Computed values

NaPmBr4 (P2/m) by r²SCAN+rVV10 shifted to the HSE06 gap → n (λ = 589 nm, E at 29° to a) 1.83, refractive index at 589 nm for light polarized along b 1.87, principal refractive index at 589 nm (axis inclined 27° to c) 1.91
C8H6Br2O (P212121) by r²SCAN+rVV10 shifted to the HSE06 gap → a-axis refractive index at 589 nm 1.72, refractive index at 589 nm for light polarized along b 1.89, refractive index at 589 nm for light polarized along c 2.07
SrInI2Br (Cmcm) by r²SCAN+rVV10 shifted to the HSE06 gap → a-axis refractive index at 589 nm 2.19, refractive index at 589 nm for light polarized along b 2.17, refractive index at 589 nm for light polarized along c 2.21
SrGa2P2 (P63/mmc) by r²SCAN shifted to the HSE06 gap → RI at 589 nm (polarization ⊥ c) 3.61, refractive index at 589 nm for light polarized along c 3.89
Cs2AmCl8 (C2/m) by r²SCAN+rVV10 shifted to the HSE06 gap → n(589 nm) at 38° from the b axis 1.85, principal refractive index at 589 nm (axis inclined 38° to c) 1.86, refractive index n for 589 nm light polarised nearly normal to the b–c plane 2.23
NaLiPaTe3 (Cmcm) by r²SCAN+rVV10 shifted to the HSE06 gap → a-axis refractive index at 589 nm 2.77, refractive index at 589 nm for light polarized along b 2.55, refractive index at 589 nm for light polarized along c 2.67
Tl2PrPmSe4 (P2/m) by r²SCAN+rVV10 shifted to the HSE06 gap → refractive index at 589 nm for light polarized along b 2.99, a-axis refractive index at 589 nm 2.99, RI (λ = 589 nm, ⊥ ab plane) 3.04
Cs2TcF6 (P-3m1) by r²SCAN shifted to the HSE06 gap → RI at 589 nm (polarization ⊥ c) 1.59, refractive index at 589 nm for light polarized along c 1.57
BaTi4N6 (Cmcm) by r²SCAN shifted to the HSE06 gap → a-axis refractive index at 589 nm 4.01, refractive index at 589 nm for light polarized along b 3.72, refractive index at 589 nm for light polarized along c 4.22
CsFeScF6 (C2) by r²SCAN+U shifted to the HSE06 gap → refractive index at 589 nm nearly normal to the ab plane 1.45, refractive index at 589 nm for light polarized along b 1.46, n (λ = 589 nm, E at 9° to a) 1.46
Mg2ZnWN4 (I-42m) by r²SCAN shifted to the HSE06 gap → RI at 589 nm (polarization ⊥ c) 2.42, refractive index at 589 nm for light polarized along c 2.30
K3CePu2O9 (Cm) by r²SCAN shifted to the HSE06 gap → n (λ = 589 nm, E at 33° to a) 2.27, refractive index at 589 nm for light polarized along b 2.68, principal refractive index at 589 nm (axis inclined 33° to c) 3.04
Fe7O4(PO4)4 (P-1) by r²SCAN+U shifted to the HSE06 gap → principal refractive index at 589 nm (axis inclined 46° to c) 1.37, principal refractive index at 589 nm (axis inclined 44° to c) 1.96, n (λ = 589 nm, E at 24° to a) 2.15
FrGeCl3 (R3m) by r²SCAN+rVV10 shifted to the HSE06 gap → RI at 589 nm (polarization ⊥ c) 2.14, refractive index at 589 nm for light polarized along c 2.09
Rb3PbMg2Cl9 (P-3m1) by r²SCAN+rVV10 shifted to the HSE06 gap → RI at 589 nm (polarization ⊥ c) 1.77, refractive index at 589 nm for light polarized along c 1.79
Cu2Cr2O7 (Fdd2) by r²SCAN+U shifted to the HSE06 gap → a-axis refractive index at 589 nm 3.51, refractive index at 589 nm for light polarized along b 3.51, refractive index at 589 nm for light polarized along c 3.66
Ti3SIBr6 (P3m1) by r²SCAN+U+rVV10 shifted to the HSE06 gap → RI at 589 nm (polarization ⊥ c) 2.56, refractive index at 589 nm for light polarized along c 2.23
LaAc(AsO4)2 (I-4m2) by r²SCAN shifted to the HSE06 gap → RI at 589 nm (polarization ⊥ c) 1.78, refractive index at 589 nm for light polarized along c 1.85
TlInNpCl6 (P42nm) by r²SCAN+rVV10 shifted to the HSE06 gap → RI at 589 nm (polarization ⊥ c) 2.05, refractive index at 589 nm for light polarized along c 2.10
BaLaAgO3 (P21/m) by r²SCAN shifted to the HSE06 gap → RI (λ = 589 nm, ⊥ ab plane) 2.03, refractive index at 589 nm for light polarized along b 2.09, a-axis refractive index at 589 nm 2.10
Ba2MnHfSe5 (Cmc21) by r²SCAN+rVV10 shifted to the HSE06 gap → a-axis refractive index at 589 nm 2.92, refractive index at 589 nm for light polarized along b 2.90, refractive index at 589 nm for light polarized along c 2.70
C13H15ClO7 (P1) by r²SCAN+rVV10 shifted to the HSE06 gap → n (λ = 589 nm, E at 52° to a) 1.57, principal refractive index at 589 nm (axis inclined 38° to c) 1.88, n (λ = 589 nm, E at 51° to a) 2.14
RbZnCl3 (Cmc21) by r²SCAN+rVV10 shifted to the HSE06 gap → a-axis refractive index at 589 nm 1.72, refractive index at 589 nm for light polarized along b 1.68, refractive index at 589 nm for light polarized along c 1.69
RbAmO2(CO3) (P63/mmc) by r²SCAN shifted to the HSE06 gap → RI at 589 nm (polarization ⊥ c) 1.84, refractive index at 589 nm for light polarized along c 1.92
wadeite-type K2TiSi3O9 by r²SCAN shifted to the HSE06 gap → RI at 589 nm (polarization ⊥ c) 1.70, refractive index at 589 nm for light polarized along c 1.75
C4H2Cl2N4O3 (P21/c) by r²SCAN+rVV10 shifted to the HSE06 gap → refractive index n for 589 nm light polarised nearly normal to the b–c plane 1.64, refractive index at 589 nm for light polarized along b 1.87, principal refractive index at 589 nm (axis inclined 9° to c) 2.01
Ba2EuV2O8 (R-3m) by r²SCAN shifted to the HSE06 gap → RI at 589 nm (polarization ⊥ c) 2.56, refractive index at 589 nm for light polarized along c 2.30
ThSe2Cl2 (C2/m) by r²SCAN+rVV10 shifted to the HSE06 gap → principal refractive index at 589 nm (axis inclined 52° to c) 2.19, refractive index at 589 nm for light polarized along b 2.23, n (λ = 589 nm, E at 31° to a) 2.64
C11H18O4 (P-1) by r²SCAN+rVV10 shifted to the HSE06 gap → n (λ = 589 nm, E at 13° to a) 1.56, n(589 nm) at 53° from the b axis 1.59, principal refractive index at 589 nm (axis inclined 37° to c) 1.62
Na2SrZnAs2 (Pmc21) by r²SCAN shifted to the HSE06 gap → a-axis refractive index at 589 nm 3.73, refractive index at 589 nm for light polarized along b 3.41, refractive index at 589 nm for light polarized along c 3.43
KBi2SbO6 (R3) by r²SCAN shifted to the HSE06 gap → RI at 589 nm (polarization ⊥ c) 2.30, refractive index at 589 nm for light polarized along c 2.23
KBiHg2F8 (Pmmm) by r²SCAN shifted to the HSE06 gap → a-axis refractive index at 589 nm 1.73, refractive index at 589 nm for light polarized along b 1.76, refractive index at 589 nm for light polarized along c 1.76